First-principles data

Compound, Space group, Method, Result
Y2Ir2Si2C, C2/m, r2SCAN meta-GGA, incompressibility 151 GPa
BaLaZnRuO6, #1, r2SCAN meta-GGA, shear modulus μ 58.8 GPa; Young's modulus (Y) 156 GPa; Poisson's ratio 0.33; ρ_calc 6.99 g cm⁻³; bulk modulus B 150 GPa; elastic anisotropy index Aᵁ 0.45
Ta6Mo5Ni, #71, r2SCAN meta-GGA, electric field gradient V_zz at Ni -0.56 ×10²¹ V/m²; nickel electric field gradient (EFG) asymmetry parameter 0.49; magnitude of C_Q(Ni) 2.21 MHz; highest Ni NQR frequency 1.15 MHz
Zr8Sn, I4/mmm, r2SCAN meta-GGA, shear modulus μ 40.5 GPa; Young's modulus (Y) 107 GPa; Poisson's ratio 0.32; ρ_calc 6.83 g cm⁻³; bulk modulus B 97.3 GPa; elastic anisotropy index Aᵁ 0.96
Fe5Ir, #65, r2SCAN meta-GGA, bare plasma frequency ω_pl 5.37 eV; r.m.s. Fermi speed 4.86 ×10⁵ m/s; ρλ 10.5 ×10⁻¹⁶ Ω m²; smallest principal plasma frequency 5.28 eV; largest principal value of ω_p 5.51 eV; resistivity–mean free path product along the best axis 8.80 ×10⁻¹⁶ Ω m²
Ba2CuF6, #64, r2SCAN meta-GGA, mean onsite force constant of the barium atoms 104 N/m; mean onsite force constant of the copper atoms 264 N/m; mean onsite force constant of the fluorine atoms 82 N/m
Y6SeO12, #148, r2SCAN with spin–orbit coupling, spin splitting of the valence band 0.00 meV; α (VB spin splitting) 0.00 eV Å; SOC-induced conduction-band spin splitting 0.00 meV; conduction-band spin-splitting coefficient α 0.00 eV Å
MgMn3Te4, P-4m2, r2SCAN+rVV10 shifted to the HSE06 gap, static index of refraction (electronic only) 2.43; high-frequency dielectric constant 5.92; refractive index n (λ = 589 nm) 2.62; Δn (long-wavelength limit) 0.025; birefringence Δn at 589 nm 0.038; Abbe number (ν_d) 9.5